Q: What does DFT-PBEsol give for Y$_2$CoRu$_3$P$_4$ (yttrium cobalt ruthenium phosphide) in C222 (+2% biaxial strain in the (001) plane, other dimensions held)?
A: The wavenumber of the lowest-lying optical phonon at the Brillouin zone centre (negative if imaginary) is 92.66 cm^-1.

Q: What does hybrid DFT (HSE06) give for Ti$_3$W$_2$ intermetallic in R-3m?
A: The wavenumber of the lowest-lying optical phonon at the Brillouin zone centre (negative if imaginary) is 117.3 cm^-1.

Task: estimate the PET-OMat-S+D3(BJ) (machine-learned potential) result for Ca2NbN3 in C2/c.
Answer: wavenumber of the lowest-lying optical phonon at the Brillouin zone centre (negative if imaginary) 64.65 cm^-1

Task: estimate the DFT (r2SCAN) result for BiAuOSe in Cmme (on the lattice of AuBiOS).
Answer: wavenumber of the lowest-lying optical phonon at the Brillouin zone centre (negative if imaginary) 17.87 cm^-1

Task: estimate the hybrid DFT (HSE06) result for ordered Hg$_{0.25}$Zn$_{0.75}$Se$_{0.25}$Te$_{0.75}$ in Pmm2 (+2.25% shear strain between [100] and [010]).
Answer: wavenumber of the lowest-lying optical phonon at the Brillouin zone centre (negative if imaginary) 30.76 cm^-1

Q: What does DFT-PBEsol give for RbVN$_2$ (rubidium vanadium nitride) in Fd-3m?
A: The wavenumber of the lowest-lying optical phonon at the Brillouin zone centre (negative if imaginary) is -107.5 cm^-1 and the optical birefringence (extraordinary minus ordinary) is 0.000.

Task: estimate the hybrid DFT (HSE06) result for PbSi$_4$O$_9$ in C2.
Answer: wavenumber of the lowest-lying optical phonon at the Brillouin zone centre (negative if imaginary) 57.94 cm^-1

Q: What does DFT (r2SCAN) give for AgHg$_2$InTe$_4$ (silver mercury indium telluride) in I-42m?
A: The wavenumber of the lowest-lying optical phonon at the Brillouin zone centre (negative if imaginary) is 22.76 cm^-1, the average κ$_L$ at 300 K is 0.991 W/m·K, the lattice thermal conductivity κ$_⊥$ (normal to c) at 300 K is 1.040 W/m·K, the κ$_L$,c(300 K) is 0.892 W/m·K and the average κ$_L$ at 300 K (isotopically pure) is 0.993 W/m·K.

Task: estimate the r²SCAN+D3(BJ) result for black elemental phosphorus (-2.25% uniaxial strain along [100], other dimensions held).
Answer: wavenumber of the lowest-lying optical phonon at the Brillouin zone centre (negative if imaginary) 127.3 cm^-1

Task: estimate the DFT-PBEsol result for Zr$_2$S (zirconium sulfide) in P6$_3$/mmc (-1.5% uniaxial strain along [0001]).
Answer: wavenumber of the lowest-lying optical phonon at the Brillouin zone centre (negative if imaginary) 79.65 cm^-1

Q: What does DFT-PBEsol give for Co2PtPd in P4/mmm?
A: The wavenumber of the lowest-lying optical phonon at the Brillouin zone centre (negative if imaginary) is 119.0 cm^-1.

Task: estimate the DFT (r2SCAN) result for CoIrGe2 in Pmn21 (-1% uniaxial strain along [010]).
Answer: wavenumber of the lowest-lying optical phonon at the Brillouin zone centre (negative if imaginary) 76.14 cm^-1

Task: estimate the DFT (r2SCAN) result for Hf2TiSiC4 in P3m1.
Answer: wavenumber of the lowest-lying optical phonon at the Brillouin zone centre (negative if imaginary) 52.82 cm^-1, average κ$_L$ at 300 K 33.28 W/m·K, lattice thermal conductivity κ$_⊥$ (normal to c) at 300 K 45.30 W/m·K, κ$_L$,c(300 K) 9.235 W/m·K and average κ$_L$ at 300 K (isotopically pure) 34.38 W/m·K

Task: estimate the DFT (r2SCAN) result for AlB5P5As in Pm.
Answer: wavenumber of the lowest-lying optical phonon at the Brillouin zone centre (negative if imaginary) 68.95 cm^-1

Task: estimate the DFT-PBEsol result for TiHfCSi in Pmn2$_1$.
Answer: wavenumber of the lowest-lying optical phonon at the Brillouin zone centre (negative if imaginary) 78.35 cm^-1

Q: What does r²SCAN+D3(BJ) give for SiH$_3$I in Cmc2$_1$ (at 4 GPa)?
A: The wavenumber of the lowest-lying optical phonon at the Brillouin zone centre (negative if imaginary) is 12.47 cm^-1.

Q: What does optB88-vdW give for K$_2$CdSnS$_4$ (potassium cadmium tin sulfide) in I-4?
A: The wavenumber of the lowest-lying optical phonon at the Brillouin zone centre (negative if imaginary) is 39.89 cm^-1.

Task: estimate the hybrid DFT (HSE06) result for HfRh2Al in Fm-3m.
Answer: wavenumber of the lowest-lying optical phonon at the Brillouin zone centre (negative if imaginary) 152.1 cm^-1

Q: What does PET-OMat-S (machine-learned potential) give for Mg$_2$Zr$_2$Hg intermetallic in I4/mmm?
A: The wavenumber of the lowest-lying optical phonon at the Brillouin zone centre (negative if imaginary) is 84.80 cm^-1.

Task: estimate the DFT-PBEsol result for Pt$_2$CuAl$_3$ intermetallic in P-3m1.
Answer: wavenumber of the lowest-lying optical phonon at the Brillouin zone centre (negative if imaginary) 55.72 cm^-1, phonon resistivity ρ$_{ph}$ perpendicular to c at T = 300 K 11.49 μΩ·cm, c-axis ρ$_e$-ph at 300 K 19.53 μΩ·cm, λ$_e$-ph 0.470 and electron mean free path (EMFP) at 300 K 13.76 nm

Q: What does DFT-PBEsol give for WNi$_2$Zn$_3$ intermetallic in P4/mmm?
A: The wavenumber of the lowest-lying optical phonon at the Brillouin zone centre (negative if imaginary) is 80.36 cm^-1.

Q: What does HISS give for beta-MnNi (+4.5% uniaxial strain along [111], other dimensions held)?
A: The wavenumber of the lowest-lying optical phonon at the Brillouin zone centre (negative if imaginary) is 214.9 cm^-1.

Q: What does hybrid DFT (HSE06) give for YZn$_2$Ge (yttrium zinc germanide) in P4/mmm?
A: The wavenumber of the lowest-lying optical phonon at the Brillouin zone centre (negative if imaginary) is 66.07 cm^-1.

Task: estimate the DFT-PBEsol result for LaAlC in Cmcm.
Answer: wavenumber of the lowest-lying optical phonon at the Brillouin zone centre (negative if imaginary) 104.2 cm^-1